Calculated properties

formula, space group, theory, remark, result
Sb9Te4, No. 166, optB88-vdW, -, magnetic moment 0.00 μB per formula unit
NaAg4P2, Cmmm, r2SCAN+rVV10, -, net magnetic moment 0.00 μB/formula unit
CoAl4As4Se, No. 160, LDA, another spin order may be lower, net moment per formula unit 2.61 μB
Ba(O2)5, No. 123, r2SCAN+rVV10, -, total spin moment 0.00 μB per formula unit
BaCuSO6, No. 149, r²SCAN, another spin order may be lower, total magnetic moment per formula unit 1.00 μB
Sr3Sc2O6, No. 167, r²SCAN, -, net moment per formula unit 0.00 μB
Zr5ZnSn3, No. 193, PBE, -, magnetic moment per formula unit 0.00 μB
Ca4Ni3C5, No. 12, r²SCAN, -, total spin moment per formula unit 0.00 μB
BiAuHfTe4, No. 10, r2SCAN+rVV10, -, magnetic moment 0.00 μB/formula unit
Mn8SeTe7, P3m1, rVV10, not the ground state, total magnetic moment per formula unit 39.44 μB
LaPt3, No. 221, r²SCAN, -, total spin moment 0.00 μB per formula unit
ZnGeN2, No. 26, r²SCAN, -, net magnetic moment 0.00 μB per formula unit